Simulation summary

When SrSO4 (strontium sulphate) (space group I41/amd) is calculated with DFT-PBEsol, the unit-cell volume (24 atoms) is 333.9 Å³. We ran r2SCAN+U on Cr2O2(BO3) (space group C2/c) and found that its unit-cell volume is 286.4 Å³ and its number of formula units Z is 4. When zinc-blende mercury(II) selenide is calculated with vdW-DF2, the unit-cell volume is 272.7 Å³, the number of formula units Z is 4 and the volume per atom is 34.09 Å³. We ran hybrid DFT (HSE06) on LiRbHgTe (space group F-43m) and found that its unit-cell volume (16 atoms) is 522.6 Å³ and its volume per atom is 32.66 Å³. We ran PET-MAD-S 1.6 (machine-learned potential) on sodium aluminum telluride (NaAlTe2) (space group I4/mcm) and found that its unit-cell volume is 468.3 Å³ and its number of formula units Z is 4. We ran PET-MAD-S 1.6 (machine-learned potential) on Se (elemental selenium) (space group Pm-3m) and found that its unit-cell volume (1 atom) is 22.32 Å³. We ran MS2 on rock-salt SrS (space group Fm-3m) and found that its unit-cell volume (Z = 4) is 218.6 Å³ and its volume per atom is 27.32 Å³. We ran DFT (r2SCAN) on BeCdSi2As4 (space group I-4) and found that its unit-cell volume is 341.9 Å³, its number of formula units Z is 2 and its volume per atom is 21.37 Å³.